[GGA-PBE] Ga3Fe9Ti4 (Pm-3m, #221): volume of the unit cell (Z = 1) = 196.0 Å³